DFT results

[r2SCAN] YPd (Cmcm): rms atomic displacement of yttrium per Cartesian direction at 298 K = 0.093 angstrom, rms atomic displacement of palladium per Cartesian direction at 298 K = 0.105 angstrom
[r²SCAN shifted to the HSE06 gap with spin–orbit coupling] Li3Mg5GeBi3 (R3m): calculated absorption onset energy minus bandgap = 0.45 eV, lowest photon energy with direct absorption coefficient α_dir ≥ 10 μm⁻¹ = 1.93 eV, coefficient of direct absorption for 589 nm light = 15 per μm, ideal solar cell efficiency for a 0.5 μm thick absorber with direct absorption only = 10.4 %
[r²SCAN+rVV10] MgGeAs2(100) (I-42d) on an AlInN2(100) (Pmc21) [wurtzite (11-20)] substrate: work of separation = 1.61 J m-2, smallest cross-interface atomic separation = 1.93 angstrom, interface dipole Δ = 1.46 eV
[r²SCAN with spin–orbit coupling] 15R-ZnS (R3m), conduction electrons: thermoelectric power (TEP) at 600 K with doping of 1e+20 per cubic centimetre = -60 uV/K